r2SCAN run on NaSr4Sb3O12 [P21/c, #14], at 300 K finished: percentage ratio of third-order to harmonic forces under classical thermal sampling = 15, four-phonon percentage of the total scattering rate of heat-carrying phonons = 9, off-diagonal contribution to lattice thermal conductivity in percent = 25
r2SCAN+rVV10 run on CaLaAgTe2Se [Cmcm, #63], at 300 K finished: percentage ratio of third-order to harmonic forces under classical thermal sampling = 22, four-phonon percentage of the total scattering rate of heat-carrying phonons = 15, off-diagonal contribution to lattice thermal conductivity in percent = 17
r2SCAN run on Y2TeO6 [P212121, #19], at 300 K finished: percentage ratio of third-order to harmonic forces under classical thermal sampling = 13, four-phonon percentage of the total scattering rate of heat-carrying phonons = 3, off-diagonal contribution to lattice thermal conductivity in percent = 8
r2SCAN run on CaGa2S4 [Cccm], at 300 K finished: percentage ratio of third-order to harmonic forces under classical thermal sampling = 17, four-phonon percentage of the total scattering rate of heat-carrying phonons = 9, off-diagonal contribution to lattice thermal conductivity in percent = 6
r2SCAN run on Ti4C3N [Pm-3m], at 300 K finished: percentage ratio of third-order to harmonic forces under classical thermal sampling = 9, four-phonon percentage of the total scattering rate of heat-carrying phonons = 2, off-diagonal contribution to lattice thermal conductivity in percent = 1
r2SCAN+U run on Ni2PdO4 [Cmmm, #65], at 600 K finished: percentage ratio of third-order to harmonic forces under classical thermal sampling = 20, four-phonon percentage of the total scattering rate of heat-carrying phonons = 12, off-diagonal contribution to lattice thermal conductivity in percent = 4
r2SCAN+rVV10 run on BaAl2Te2Se2 [Cccm, #66], at 600 K finished: percentage ratio of third-order to harmonic forces under classical thermal sampling = 26, four-phonon percentage of the total scattering rate of heat-carrying phonons = 20, off-diagonal contribution to lattice thermal conductivity in percent = 16
r2SCAN+U run on double perovskite Sr2CoTeO6, at 300 K finished: percentage ratio of third-order to harmonic forces under classical thermal sampling = 15, four-phonon percentage of the total scattering rate of heat-carrying phonons = 14, off-diagonal contribution to lattice thermal conductivity in percent = 14